Simulation summary

AuTi$_4$N$_3$ (P6$_3$/mmc) / r2SCAN / resistivity–mean free path product along the worst axis 24.6 ×10⁻¹⁶ Ω m²
Al$_2$TeSe$_4$ (I4/m) / r2SCAN+rVV10 / C16 -3.1 GPa
Ba$_3$In$_2$Te$_6$ (C2/c) / r2SCAN+rVV10 / conduction-band effective mass 0.75 m_e
MgRh$_3$H (Pm$\bar{3}$m) / linear response in r2SCAN / electron-phonon mass enhancement parameter λ 0.31
Ba4Ir3Ag (Pm) / r2SCAN / reflectance trough wavelength 580 nm / reflectance at the dip minimum 44 %
CsTlHgBr$_4$ (P2$_1$/m) / r2SCAN+rVV10 / EFG tensor eigenvalue V$_{zz}$ for Cs -2.05 ×10²¹ V/m² / cesium electric field gradient (EFG) asymmetry parameter 0.85 / abs(C$_Q$) for Cs 0.170 MHz / highest-frequency Cs NQR line 0.034 MHz / EFG tensor eigenvalue V$_{zz}$ for Tl -7.14 ×10²¹ V/m² / thallium electric field gradient (EFG) asymmetry parameter 0.44
film of cubic NiSi$_2$ (110) on tetragonal Ba$_2$SnO$_4$ (001) / r2SCAN+rVV10 / shortest nearest-neighbor distance across the interface 1.69 angstrom / interface dipole potential step ΔV 2.85 eV
CdMgSe (Cd content 50%) (P6$_3$mc), random solid solution / r2SCAN+rVV10 / mixing energy 2.5 meV atom⁻¹ / enthalpic interaction parameter 0.020 eV per shared site / density 4.50 g/cc / unit-cell volume increase over the Vegard value -0.1 %